DFT results

HSE06 predicts that Al3Cu4Mo (No. 123) has a min. optical phonon freq. at Γ (imag. as negative) of 118.9 cm-1.